Calculated properties

TaMo₇ (space group Immm, No. 71), (0 0 1) surface plane by BEEF-vdW, on RPBE's structures → CO adsorption energy (BEEF-vdW) -1.81 eV